{"compound": "Nb3Ge", "space_group": "P42/n", "method": "DFT (r2SCAN)", "cell volume [Å³]": 560.0, "number of atoms in the cell": 32, "volume per atom [Å³]": 17.50}
{"compound": "tetragonal RuCoAl2", "space_group": "P4/mmm", "method": "DFT (PBEsol)", "cell volume [Å³]": 49.14, "number of atoms in the cell": 4}
{"compound": "LiSbS2", "space_group": "Cc", "method": "r²SCAN+rVV10", "cell volume (Z = 4) [Å³]": 337.8}
{"compound": "orthorhombic TaMoRu2Au2", "space_group": "Amm2", "method": "DFT (PBEsol)", "cell volume [Å³]": 188.8, "number of formula units Z": 2}
{"compound": "In2PAs", "space_group": "P3m1", "method": "SevenNet-l3i5 (machine-learned potential)", "cell volume [Å³]": 112.2, "number of formula units Z": 1}
{"compound": "L12 LuPt3", "space_group": "Pm-3m", "method": "DFT (PBEsol)", "cell volume [Å³]": 65.22, "number of formula units Z": 1, "volume per atom [Å³]": 16.31}
{"compound": "fcc Ti", "method": "DFT (r2SCAN)", "cell volume [Å³]": 69.42, "number of atoms in the cell": 4}
{"compound": "monoclinic YHf2NbO8", "space_group": "C2", "method": "DFT (r2SCAN)", "cell volume (24 atoms) [Å³]": 281.0}
{"compound": "orthorhombic ordered GaSe0.5S0.5", "space_group": "Pmn2_1", "method": "DFT (PBEsol)", "cell volume (8 atoms) [Å³]": 169.0}
{"compound": "BaCm(CO3)2F", "space_group": "R-3m", "method": "DFT (r2SCAN)", "cell volume (hexagonal axes) [Å³]": 833.6, "number of atoms in the cell": 66}
{"compound": "tetragonal CdPb4Te5", "space_group": "I4/mmm", "method": "DFT (r2SCAN)", "cell volume [Å³]": 672.9, "number of atoms in the cell": 20, "volume per atom [Å³]": 33.65}
{"compound": "monoclinic Cu2GeSe3", "space_group": "Cc", "method": "DFT (PBEsol)", "cell volume [Å³]": 508.9, "number of formula units Z": 4}